Computed values

triclinic PaBr11 (P-1) was studied in r2SCAN+rVV10, where its hole mass (at 18° from [011]) equals 3.9 m_e, its hole mass (at 22° from [10−1]) equals 5.3 m_e and its hole mass (at 26° from the normal to the ac plane) equals 8.4 m_e. Within r2SCAN+U+rVV10, trigonal TiVBr6 (P-31m) is found to have a hole mass (in the ab plane) of 21 m_e and a hole mass (along c) of 3.0 m_e. Within r2SCAN+rVV10, C7H7NO3 (P-1) is found to have a hole mass (at 9° from b) of 1.5 m_e, a hole mass (at 26° from the normal to the bc plane) of 2.7 m_e and a hole mass (at 21° from [10−1]) of 7.0 m_e. monoclinic C5H4N2O5Sr (P2_1/c) was studied in r2SCAN+rVV10, where its hole mass (normal to the ab plane) equals 4.6 m_e, its hole mass (along b) equals 17 m_e and its hole mass (along a) equals 22 m_e. Within r2SCAN+rVV10, triclinic C16H21AlClN (P-1) is found to have a hole mass (at 17° from c) of 3.3 m_e, a hole mass (at 18° from the normal to the bc plane) of 8.2 m_e and a hole mass (at 14° from the normal to the ac plane) of 17 m_e. Within r2SCAN+U, Sc2VO5 (C2) is found to have a hole mass (along b) of 39 m_e. triclinic BiHP4O12 (P-1) was studied in r²SCAN, where its hole mass (at 12° from c) equals 11 m_e, its hole mass (at 13° from [1−10]) equals 16 m_e and its hole mass (at 16° from the normal to the bc plane) equals 48 m_e. Within r2SCAN+rVV10, monoclinic Cs2TeS3 (P2_1/c) is found to have a hole mass (at 3° from a) of 3.9 m_e, a hole mass (at 3° from the normal to the ab plane) of 9.7 m_e and a hole mass (along b) of 11 m_e. Within r²SCAN, monoclinic K2CrPu3O12 (C2/m) is found to have a hole mass (at 16° from c) of 2.0 m_e, a hole mass (at 16° from the normal to the bc plane) of 7.1 m_e and a hole mass (along b) of 7.3 m_e. Within r²SCAN, AcInO2Se (P21/m) is found to have a hole mass (along b) of 0.58 m_e, a hole mass (at 22° from the normal to the bc plane) of 3.9 m_e and a hole mass (at 17° from [10−1]) of 14 m_e. orthorhombic Rb(H2SeO3)(HSeO3) (P2_12_12_1) was studied in r²SCAN, where its hole mass (along a) equals 3.7 m_e and its hole mass (along b) equals 5.8 m_e. Within r2SCAN+rVV10, Na2LiInSb2 (Ibam) is found to have a hole mass (along c) of 0.31 m_e, a hole mass (along a) of 0.38 m_e and a hole mass (along b) of 1.2 m_e. Within r2SCAN+rVV10, monoclinic NdIBr2 (C2/m) is found to have a hole mass (at 2° from [101]) of 0.51 m_e, a hole mass (along b) of 1.8 m_e and a hole mass (at 2° from [10−1]) of 4.4 m_e. Within r2SCAN+rVV10, monoclinic Sb3AsS6 (P2_1/m) is found to have a hole mass (along b) of 0.66 m_e, a hole mass (at 5° from the normal to the bc plane) of 2.3 m_e and a hole mass (at 5° from c) of 6.3 m_e. trigonal MgHgS2 (P3m1) was studied in r²SCAN, where its hole mass (in the ab plane) equals 0.75 m_e and its hole mass (along c) equals 4.7 m_e. Within r²SCAN, H-type lanthanum pyrosilicate (P-1) is found to have a hole mass (at 20° from b) of 9.6 m_e and a hole mass (at 20° from the normal to the bc plane) of 16 m_e.